Computed values

Crystal & Symmetry & Case & Theory & Remark & Substitution energy [eV] \\
\hline
D019 MoIr3 & - & Pb substituting for Mo, 1 in 6 & OFR2 & doubtful: it includes the strain energy of another functional's geometry & 2.89 \\
rhombohedral arsenic telluride & - & Nb substituting for Te (6-fold site), 1 in 21 & rev-vdW-DF2 & doubtful & 1.12 \\
Zr3Zn3N & Fd-3m & Au substituting for Zn (12-fold site), 1 in 12 & OFR2 & doubtful: it includes the strain energy of another functional's geometry & -0.46 \\
Pb5SnS2Te4 & Pm & Na substituting for Pb (site 3 of 5), 1 in 10 & DFT-r2SCAN & - & -0.66 \\
W2NiB2 & Immm & S substituting for B, 1 in 14 & r²SCAN+SOC & doubtful: it includes the strain energy of another functional's geometry & 3.51 \\
Ge2SnTe4 & P-1 & Bi substituting for Ge, 1 in 10 & SG4 & doubtful: it includes the strain energy of another functional's geometry & -0.05 \\
Sc4Ru2ZnGa & R-3m & Sn substituting for Zn, 1 in 4 & DFT-HSE06 & doubtful: it includes the strain energy of another functional's geometry & -0.18 \\
Ta2Pt9Al & P4/mmm & Ti substituting for Ta, 1 in 4 & OFR2 & doubtful: it includes the strain energy of another functional's geometry & -1.34 \\
IrSn & P-3m1 & Sb substituting for Ir, 1 in 18 & DFT-r2SCAN & doubtful & 1.61 \\
PtIn2 & Fm-3m & Hg substituting for In, 1 in 16 & DFT-PBEsol & - & 0.63 \\
Ag3Al5 & P-4m2 & Cd substituting for Ag (next to 4 Ag and 8 Al), 1 in 12 & DFT-r2SCAN & - & 0.40 \\
Ga2S2Te & I4_1md & As substituting for Te, 1 in 6 & r²SCAN+rVV10 & - & 1.32 \\
RhBO3 & R-3c & Pt substituting for Rh, 1 in 8 & DFT-PBEsol & - & 1.98 \\
ZrTiGe2O8 & P2 & Pd substituting for Ge (site 1 of 2), 1 in 4 & r²SCAN+D3(BJ)-ATM & - & 4.45 \\
BaSrAgSb & F-43m & Bi substituting for Sb, 1 in 8 & DFT (LDA) & doubtful: it includes the strain energy of another functional's geometry & 0.24 \\
strontium orthogermanate & P2_1/c & Ru substituting for Ge, 1 in 4 & AM05 & doubtful: it includes the strain energy of another functional's geometry & 4.40 \\
Hf2GeSb & R3m & Pb substituting for Sb, 1 in 13 & PET-MAD-S 1.6 (machine-learned potential) & - & 1.35 \\
MgPd4In3 & I4/mmm & Al substituting for Mg, 1 in 4 & DFT-PBEsol & doubtful & -0.06 \\
In3PSb2 & P3m1 & Sn substituting for P (site 2 of 2), 1 in 6 & DFT-PBEsol & - & 0.65 \\
HfSTe & P-3m1 & Sb substituting for Te, 1 in 8 & r²SCAN-L & doubtful: it includes the strain energy of another functional's geometry & 1.39 \\
Li2VF6 & P4_2/mnm & Zn substituting for Li, 1 in 8 & DFT-r2SCAN & - & 1.62 \\
bismuth oxytelluride & I4/mmm & Cl substituting for Te, 1 in 5 & PET-OMAD-S (machine-learned potential) & - & -1.12 \\
AgCu2PS4 & Pmn2_1 & Ni substituting for Ag, 1 in 4 & vdW-DF-C09 & doubtful: it includes the strain energy of another functional's geometry & 0.29 \\
1T-titanium diselenide & - & Sn substituting for Se, 1 in 18 & DFT (LDA) & doubtful: it includes the strain energy of another functional's geometry & 1.80 \\